Computed values

With r²SCAN+rVV10, we obtain for Li2HgSeI2 in Cmc21 a hydrostatic charge constant (dh) of 6.0 pC/N, a minimum principal strain per unit electric field along the polar axis of -0.9 pC/N, a largest shear component of the piezoelectric tensor dij of 8.4 pC/N and a highest piezoelectric coupling k² for thickness-shear vibration of 0.6 %.